DFT results

At the LDA level, ordered InAs0.75Sb0.25 (Pmm2) shows a lowest optical phonon at the zone centre (negative if imaginary) of 40.45 cm⁻¹.

At the HSE06 level, RuSi2 (P4/mmm) shows a lowest optical phonon at the zone centre (negative if imaginary) of 198.5 cm⁻¹.

At the LDA level, MgInBr2Cl (P4/mmm) (+3% uniaxial strain along [110], other dimensions held) shows a lowest optical phonon at the zone centre (negative if imaginary) of -41.70 cm⁻¹.

At the PET-OMAD-S (machine-learned potential) level, ordered Ta2W0.5Mo0.5Ag (Amm2) shows a lowest optical phonon at the zone centre (negative if imaginary) of 67.76 cm⁻¹.

At the r2SCAN level, ZrPd3Au2 (Cmmm) shows a lowest optical phonon at the zone centre (negative if imaginary) of 81.50 cm⁻¹.

According to PET-OMat-S (machine-learned potential), Al4N3Sb (Pm) has a lowest optical phonon at the zone centre (negative if imaginary) of 86.39 cm⁻¹.

At the MACE-MPA-0 (machine-learned potential) level, Ag2Au (I4/mmm) ((001)-plane biaxial strain: +3%) shows a lowest optical phonon at the zone centre (negative if imaginary) of 78.72 cm⁻¹.

According to rVV10, HfMoSe3Te (P3m1) (keeping the TiMoSe3Te lattice) has a lowest optical phonon at the zone centre (negative if imaginary) of 22.31 cm⁻¹.

According to SevenNet-l3i5 (machine-learned potential), ordered In0.25Al0.75P (Pmm2) has a lowest optical phonon at the zone centre (negative if imaginary) of 83.18 cm⁻¹.

According to r²SCAN+D3(BJ)-ATM, LuCuO2 (P63/mmc) (-1.5% biaxial strain in the (10-10) plane, other dimensions held) has a lowest optical phonon at the zone centre (negative if imaginary) of 17.52 cm⁻¹, a mean electronic relative permittivity of 4.899 and a long-wavelength refractive index (mean over directions) of 2.213.

According to PET-OMat-S (machine-learned potential), Ti6Ga2N (P-3m1) has a lowest optical phonon at the zone centre (negative if imaginary) of 129.7 cm⁻¹.

At the PET-OMAD-S (machine-learned potential) level, PbHgS2 (P3m1) (on the lattice of CdHgS2) shows a lowest optical phonon at the zone centre (negative if imaginary) of -42.66 cm⁻¹.

At the r²SCAN+D3(BJ) level, V2MoS5Te (P3m1) shows a lowest optical phonon at the zone centre (negative if imaginary) of 22.27 cm⁻¹.

According to MACE-MPA-0 (machine-learned potential), ZrTaP (P-62m) has a lowest optical phonon at the zone centre (negative if imaginary) of 104.7 cm⁻¹.

According to SevenNet-l3i5 (machine-learned potential), SnFe3Ge2 (P6/mmm) (uniaxially strained by -1.5% along [11-20], zero transverse strain) has a lowest optical phonon at the zone centre (negative if imaginary) of 46.03 cm⁻¹.

According to HSEsol, RaMgPH (P3m1) (-1% biaxial strain in the (0001) plane) has a lowest optical phonon at the zone centre (negative if imaginary) of 126.7 cm⁻¹.

According to HSE06, Rb5CuSbAs (R3m) has a lowest optical phonon at the zone centre (negative if imaginary) of 35.74 cm⁻¹.

At the MACE-MPA-0 (machine-learned potential) level, ordered Si0.25Ge0.75 (R3m) ((0001)-plane biaxial strain: +1.5%) shows a lowest optical phonon at the zone centre (negative if imaginary) of 58.76 cm⁻¹.

According to HSE06, SrCd4 (I4/mmm) (keeping the SrIn4 lattice) has a lowest optical phonon at the zone centre (negative if imaginary) of 28.66 cm⁻¹.

At the SevenNet-l3i5 (machine-learned potential) level, ordered SnSe0.5S0.25Te0.25 (Cmmm) shows a lowest optical phonon at the zone centre (negative if imaginary) of -49.46 cm⁻¹.

At the Stillinger-Weber (force field) level, Zn8SeTe7 (P3m1) shows a lowest optical phonon at the zone centre (negative if imaginary) of 22.31 cm⁻¹.

According to r2SCAN, Mg3Y2Hf (P4/mmm) has a lowest optical phonon at the zone centre (negative if imaginary) of 78.03 cm⁻¹.

According to PET-MAD-S 1.6 (machine-learned potential), FrNiH (Cmcm) has a lowest optical phonon at the zone centre (negative if imaginary) of 34.27 cm⁻¹.

According to HISS, SrCaIr4Ge4 (Cmmm) (+1.5% biaxial strain in the (001) plane) has a lowest optical phonon at the zone centre (negative if imaginary) of 83.34 cm⁻¹.